## titanium nickel gallium carbide Ti4NiGaC2 (P-6m2, #187)
PBEsol results
unit-cell volume (8 atoms): 100.9 Å³
volume per atom: 12.61 Å³

## Cr8Ru (R-3)
r2SCAN results
volume of the unit cell (hexagonal axes, Z = 3): 351.0 Å³